DFT results

| Formula | Symmetry | System | Theory | Result |
|---|---|---|---|---|
| Ca10CuAg | I4/mmm | -1.2% biaxial strain in the (110) plane | r²SCAN | DOS near EF (about ±0.4 eV) 0.963 states/eV per atom; strain energy per atom 1.486 meV/atom; half-trace of the in-plane stress tensor (compression negative) -0.572 GPa |
| NiPtAg4Cu10 | Pm | +3% uniaxial deformation along [001], cell otherwise fixed | GGA-PBEsol | DOS near EF (about ±0.4 eV) 0.411 states/eV per atom; strain energy per atom 8.595 meV/atom; axial stress under uniaxial loading (tensile positive) 6.849 GPa |